First-principles data

| Compound | Symmetry | Case | Functional | Magnetization M [μB per atom] |
|---|---|---|---|---|
| TiW3P4 | Pm, #6 | - | DFT (r2SCAN) | 0.00 |
| molybdic oxide (MoO3) | P21/c, #14 | - | r2SCAN+D4 | 0.00 |
| niobium monoarsenide (NbAs) | I41md, #109 | - | DFT (r2SCAN) | 0.00 |
| tungstic oxide (WO3) | P31m, #157 | - | DFT (r2SCAN) | 0.00 |
| ordered Cs0.25Rb0.75TaO3 | R3m, #160 | - | DFT (r2SCAN) | 0.00 |
| BaBe2As2 | I4/mmm, #139 | - | DFT (PBE) | 0.00 |
| TlScTe2 | R-3m, #166 | - | r2SCAN+rVV10 | 0.00 |
| Li3Cu2S3 | R-3m | - | r2SCAN+rVV10 | 0.00 |
| NiMnAl2O6 | R3, #146 | - | r2SCAN+U | 0.10 |
| MgZrN2 | R-3m, #166 | - | DFT (PBEsol) | 0.00 |
| Mn5Si3-type Zr5Si3 | P63/mcm, #193 | - | DFT (r2SCAN) | 0.00 |
| calcium carbodiimide (CaCN2) | Pnma, #62 | - | DFT (r2SCAN) | 0.00 |
| FeCoB | Amm2, #38 | [100] axis strained by +3%, remaining dimensions unchanged | DFT (PBE) | 1.03 |
| La3Sb | Pm-3m, #221 | - | DFT (PBE) | 0.00 |
| IrNbO2Cl4 | C2/m, #12 | - | r2SCAN+rVV10 | 0.00 |
| Ba2(BO3)I | P-421m | - | DFT (PBE) | 0.00 |